Computed values

- tetragonal In2AgBaGe in I4mm, tetragonal: DFT (r2SCAN) shear modulus 26.7 GPa, modulus of elasticity 68.1 GPa, Poisson's ratio 0.27, mass per unit volume 6.91 g/cc, K 50.4 GPa, A^U 0.33
- orthorhombic Ga3AuSr4 in Pmm2, orthorhombic: DFT (r2SCAN) shear modulus 15.5 GPa, modulus of elasticity 40.3 GPa, Poisson's ratio 0.30, mass per unit volume 5.10 g/cc, K 33.9 GPa, A^U 0.64
- Ti4AuZn in P4/mmm: DFT (r2SCAN) shear modulus 62.0 GPa, modulus of elasticity 161 GPa, Poisson's ratio 0.30, mass per unit volume 7.61 g/cc, K 134 GPa, A^U 2.8
- tetragonal Bi2ZnBa in I4/mmm, tetragonal: r2SCAN+rVV10 shear modulus 23.5 GPa, modulus of elasticity 58.6 GPa, Poisson's ratio 0.25, mass per unit volume 8.15 g/cc, K 37.2 GPa, A^U 0.61 [measured: density 7.98 g/cm³ (SrZnBi2 type, single crystal, X-ray density, X-ray diffraction)]
- cubic RuMoTaTi in F-43m, cubic: DFT (r2SCAN) shear modulus 96.9 GPa, modulus of elasticity 255 GPa, Poisson's ratio 0.32, mass per unit volume 11.4 g/cc, K 232 GPa, A^U 0.34
- tetragonal SmAsO4 in I41/amd, tetragonal: DFT (r2SCAN) shear modulus 51.9 GPa, modulus of elasticity 138 GPa, Poisson's ratio 0.33, mass per unit volume 5.79 g/cc, K 132 GPa, A^U 3.0
- orthorhombic In2SrTe2Se2 in Cccm, orthorhombic: r2SCAN+rVV10 shear modulus 10 GPa, modulus of elasticity 26 GPa
- LiYF4 in I41/a: DFT (r2SCAN) shear modulus 34 GPa, modulus of elasticity 90 GPa [measured: shear modulus 32 GPa, Young's modulus 75.8 GPa (tetragonal)]
- tetragonal PtPd6Cr in P4/mmm, tetragonal: DFT (r2SCAN) shear modulus 58.0 GPa, modulus of elasticity 158 GPa, Poisson's ratio 0.36, mass per unit volume 12.4 g/cc, K 187 GPa, A^U 1.3
- tetragonal Pd3TiSr2Sb4 in P-4m2, tetragonal: DFT (r2SCAN) shear modulus 27.0 GPa, modulus of elasticity 72.9 GPa, Poisson's ratio 0.35, mass per unit volume 7.17 g/cc, K 79.3 GPa, A^U 0.10
- tetragonal Pt2YO4 in I41/a, tetragonal: DFT (r2SCAN) shear modulus 67 GPa, modulus of elasticity 180 GPa
- orthorhombic In2MnO5 in Pnma, orthorhombic: r2SCAN+U shear modulus 89.2 GPa, modulus of elasticity 232 GPa, Poisson's ratio 0.30, mass per unit volume 6.65 g/cc, K 190 GPa, A^U 0.13
- monoclinic HfScSr2As4 in P2/m, monoclinic: r2SCAN+rVV10 shear modulus 37.7 GPa, modulus of elasticity 96.0 GPa, Poisson's ratio 0.27, mass per unit volume 5.87 g/cc, K 70.0 GPa, A^U 1.6
- hexagonal ZnAuBa in P63/mmc, hexagonal: DFT (r2SCAN) shear modulus 10.1 GPa, modulus of elasticity 28.2 GPa, Poisson's ratio 0.39, mass per unit volume 7.94 g/cc, K 41.4 GPa, A^U 0.56
- monoclinic Sn4O7 in P21/c, monoclinic: DFT (r2SCAN) shear modulus 49 GPa, modulus of elasticity 117 GPa
- orthorhombic Ga3Sc4Ge in Pmm2, orthorhombic: DFT (r2SCAN) shear modulus 56.5 GPa, modulus of elasticity 139 GPa, Poisson's ratio 0.23, mass per unit volume 4.87 g/cc, K 87.0 GPa, A^U 0.53